Simulation summary

At the r2SCAN+U level, HfV2O6 (space group Pmn21) shows a rigidity modulus of 100 GPa and a Young's modulus (Y) of 261 GPa.
At the r2SCAN+rVV10 level, 2H-MoSe2 shows a rigidity modulus of 35 GPa and a Young's modulus (Y) of 85 GPa.
According to DFT (r2SCAN), Lu3InO (space group Pm-3m) has a rigidity modulus of 47 GPa and a Young's modulus (Y) of 121 GPa.
According to r2SCAN+rVV10, Ta2Sb5S12 (space group C2/m) has a rigidity modulus of 11.9 GPa, a Young's modulus (Y) of 31.5 GPa, a Poisson ratio of 0.32 and a theoretical density of 5.03 g/cc.
At the DFT (r2SCAN) level, In7Cu2La3 (space group Cmmm) shows a rigidity modulus of 37.0 GPa, a Young's modulus (Y) of 93.2 GPa, a Poisson ratio of 0.26, a theoretical density of 7.35 g/cc, an inverse volume compressibility of 64.6 GPa and an elastic anisotropy index Aᵁ of 0.10.
According to DFT (r2SCAN), Al5CuNi6 (space group Immm) has a rigidity modulus of 66.2 GPa, a Young's modulus (Y) of 177 GPa, a Poisson ratio of 0.34, a theoretical density of 6.58 g/cc, an inverse volume compressibility of 179 GPa and an elastic anisotropy index Aᵁ of 5.7.
According to DFT (r2SCAN), Ga6PtCa2 (space group P-3m1) has a rigidity modulus of 29.1 GPa, a Young's modulus (Y) of 77.4 GPa, a Poisson ratio of 0.33, a theoretical density of 6.78 g/cc, an inverse volume compressibility of 75.1 GPa and an elastic anisotropy index Aᵁ of 0.05.
According to r2SCAN+rVV10, PtTeSe (space group P3m1) has a rigidity modulus of 35.4 GPa, a Young's modulus (Y) of 88.4 GPa, a Poisson ratio of 0.25, a theoretical density of 9.82 g/cc, an inverse volume compressibility of 45.1 GPa and an elastic anisotropy index Aᵁ of 3.1.
According to DFT (r2SCAN), Nb4WRh (space group P2/m) has a rigidity modulus of 62.1 GPa, a Young's modulus (Y) of 170 GPa, a Poisson ratio of 0.37, a theoretical density of 10.8 g/cc, an inverse volume compressibility of 216 GPa and an elastic anisotropy index Aᵁ of 0.41.
According to DFT (r2SCAN), ZnScAlO4 (space group Imma) has a rigidity modulus of 90.8 GPa, a Young's modulus (Y) of 233 GPa, a Poisson ratio of 0.28, a theoretical density of 4.49 g/cc, an inverse volume compressibility of 181 GPa and an elastic anisotropy index Aᵁ of 0.48.
According to r2SCAN+rVV10, Rb2Cr2Te2S (space group P2/m) has a rigidity modulus of 14 GPa and a Young's modulus (Y) of 36 GPa.
At the DFT (r2SCAN) level, Sr3Mg2Ag7 (space group R-3m) shows a rigidity modulus of 16.5 GPa, a Young's modulus (Y) of 44.8 GPa, a Poisson ratio of 0.35, a theoretical density of 6.31 g/cc, an inverse volume compressibility of 51.1 GPa and an elastic anisotropy index Aᵁ of 0.37.